DFT results

According to r2SCAN+U, TlFeO(CO3) (P21/c) has a crystallographic density D_x of 5.92 g/cm3 and an energy relative to the most stable decomposition products of 37 meV per atom.

At the r2SCAN meta-GGA level, brownmillerite Ca2Al2O5 shows a crystallographic density D_x of 3.51 g/cm3, an energy relative to the most stable decomposition products of -1 meV per atom and an E_coh of 6.15 eV atom⁻¹. Measurements on it find a density of 3.481 g/cm³ (X-ray density).

According to r2SCAN+rVV10, Hg5GaP2O (P4/nmm) has a crystallographic density D_x of 10.25 g/cm3, an energy relative to the most stable decomposition products of 292 meV per atom, an E_coh of 2.04 eV atom⁻¹ and a DOS at E_F of 0.26 per eV per atom.

According to r2SCAN meta-GGA, W (Pm-3n) (+1.5% biaxial strain in the (001) plane) has a crystallographic density D_x of 18.50 g/cm3, an average nearest-neighbor distance of 2.614 Å, a minimum first-shell coordination distance d_min of W of 2.509 Å, a maximum distance from W to its first-shell neighbors of 3.130 Å and a relative change in the (001) interplanar spacing of -0.703 %. When unstrained W (β (A15), Pm-3n) is measured, the density is 19 g/cm³.

According to r2SCAN+rVV10, Zn0.3Sn0.28In0.24Ga0.18O1.49 glass (remark: a learned potential made the glass) has a mass density ρ_m of 6.32 g/cm3.

According to r2SCAN meta-GGA, CuGa2AsS2 (I-4m2) has a crystallographic density D_x of 4.74 g/cm3, an energy relative to the most stable decomposition products of 39 meV per atom and an E_coh of 3.63 eV atom⁻¹.

According to DFT (PBEsol), ZrSe (P4/nmm) has a crystallographic density D_x of 7.203 g/cm3, an average nearest-neighbor distance of 2.716 Å, a cell parameter a of 3.619 Å, a length of lattice vector c of 5.991 Å and an average Se-site bond length (6 nearest neighbors) of 2.809 Å.

At the r2SCAN meta-GGA level, Fe0.57Si0.11B0.32 glass (remark: a learned potential made the glass) shows a mass density ρ_m of 6.63 g/cm3.